DFT results

Within r2SCAN, MnVGe2 (P21, No. 4) is found to have a net moment per formula unit of 0.00 μB.
VCu3 (Pm-3m) was studied in r2SCAN (remark: another spin order may be lower), where its magnetic moment equals 3.31 μB/formula unit.
Within r2SCAN, iron digermanide (FeGe2) (I4/mcm, No. 140) (remark: not the ground state) is found to have a total magnetic moment per formula unit of 1.46 μB.
Within r2SCAN, ZrHf5N4 (C2/m, No. 12) is found to have a total magnetic moment of 0.00 μB per formula unit.
Within r2SCAN, TmCuAs2 (I4/mmm) (remark: 4f moments left out) is found to have a magnetic moment per formula unit of 0.00 μB.
HClO (P212121) was studied in rev-vdW-DF2, where its total magnetic moment equals 0.00 μB per formula unit.
Within r2SCAN, Zr5B4As2N2 (P-3m1, No. 164) is found to have a total spin moment of 0.00 μB per formula unit.
hexagonal FeInO3 was studied in HSE06 (remark: not the ground state), where its net magnetic moment equals 5.0 μB per formula unit.
Hf6N2Po (C2221, No. 20) was studied in PBEsol, where its total magnetic moment equals 0.00 μB per formula unit.
Sc5S6 (C2/m) was studied in r2SCAN, where its net moment equals 0.00 μB/formula unit.
Within r²SCAN+rVV10, Sn4PbTe5 (I4/mmm, No. 139) is found to have a total spin moment per formula unit of 0.00 μB.
SnHgEr (F-43m, No. 216) was studied in r2SCAN (remark: another spin order may be lower), where its magnetic moment per formula unit equals 2.6 μB.
In2Mg (I41/amd, No. 141) was studied in r2SCAN, where its total magnetic moment equals 0.00 μB per formula unit.
Lu4O4SeS (C2/c, No. 15) was studied in PBE, where its net moment equals 0.00 μB/formula unit.
Ti3NbC4 (I4/mmm) was studied in r2SCAN, where its magnetic moment per formula unit equals 0.00 μB.
Within r²SCAN+SOC, Ti4SrBa3O10 (I4/mmm, No. 139) (remark: another spin order may be lower) is found to have a magnetic moment per formula unit of 0.62 μB.
Within r²SCAN+D4, GeS2Br6F6 (R-3m, No. 166) is found to have a magnetic moment of 0.00 μB per formula unit.
Within r2SCAN, PtGe32Si31 (P-43m, No. 215) is found to have a net moment per formula unit of 0.00 μB.
Within r²SCAN+rVV10, ScIrSbTe5 (P4/nmm) is found to have a magnetic moment per formula unit of 0.00 μB.
RhMn3Ag2 (Amm2) was studied in HSE06 (remark: not the ground state), where its total magnetic moment per formula unit equals 13.94 μB.
Within r2SCAN, Pt6Ni5Fe (Immm, No. 71) is found to have a magnetic moment of 10.18 μB per formula unit.
CoLiCs2H6 (P-3m1, No. 164) was studied in r²SCAN+rVV10, where its magnetic moment equals 0.00 μB per formula unit.
Within r2SCAN, ZrBi2Ba3O9 (P3c1, No. 158) is found to have a total spin moment of 0.00 μB/formula unit.
Within r2SCAN, V2BO4 (Pnma) is found to have a total magnetic moment of 0.1 μB/formula unit.